First-principles data

| compound | symmetry | functional | remark | result |
|---|---|---|---|---|
| copper(II) fluoride | No. 205 | r2SCAN | another spin order may be lower | total spin moment 1.00 μB/formula unit |
| CsCuF6 | R-3m | HSE06 | - | magnetic moment 0.00 μB/formula unit |
| Ca7FePt2O12 | No. 155 | PBE+U | another spin order may be lower | total magnetic moment per formula unit 4.00 μB |
| Hf2NbN3 | P-3m1 | r2SCAN | - | magnetic moment 0.00 μB/formula unit |
| L21 Co2FeGe | - | OFR2 | - | total magnetic moment 5.83 μB/formula unit |
| AgHgCd | No. 107 | r2SCAN+rVV10 | - | net moment 0.00 μB/formula unit |
| MnSn3Te4 | No. 221 | r2SCAN+rVV10 | - | total magnetic moment per formula unit 0.00 μB |
| AgHg2Te2I | Cmc21 | r2SCAN | - | total spin moment 0.00 μB per formula unit |
| Li2Rh3Bi3 | No. 193 | PBE | - | net magnetic moment 0.00 μB/formula unit |
| CdMnTe2 | No. 6 | PBEsol | - | total spin moment per formula unit 0.00 μB |
| Mn3Ni12Cu | No. 123 | r2SCAN | - | total magnetic moment 18.63 μB per formula unit |
| Nb2Ni3Pd3 | No. 11 | r2SCAN | - | magnetic moment 0.00 μB per formula unit |
| CdZnSnSb2Te | No. 156 | r2SCAN+rVV10 | - | net magnetic moment 0.00 μB per formula unit |
| CsK(ClO4)2 | No. 11 | r2SCAN | - | net magnetic moment 0.00 μB per formula unit |
| thiospinel CuIr2S4 | - | r2SCAN | - | total spin moment 0.00 μB/formula unit |
| LiNiF3 | No. 148 | r2SCAN+rVV10 | the magnetic order is undecided | net magnetic moment 0.00 μB per formula unit |
| InCrF4 | C2/m | r2SCAN+U+rVV10 | - | net magnetic moment 3.0 μB per formula unit |
| Zr2Be2Zn | No. 65 | r2SCAN | - | net moment per formula unit 0.00 μB |
| CoO2 | P-3m1 | PBE | - | magnetic moment per formula unit 0.00 μB |
| ZrNb3Mn8 | No. 8 | r2SCAN | - | total magnetic moment per formula unit 0.00 Bohr magnetons |
| Ca32Ti7RuN32 | No. 1 | r2SCANh | - | magnetic moment 0.00 μB per formula unit |
| AlRhCo2 | No. 47 | PBEsol | another spin order may be lower | magnetic moment 2.43 μB/formula unit |
| Sn2SeI2 | No. 164 | r2SCAN+rVV10 | - | net moment per formula unit 0.00 μB |
| NaMg6GaO8 | No. 123 | r2SCAN | - | net moment 0.00 μB/formula unit |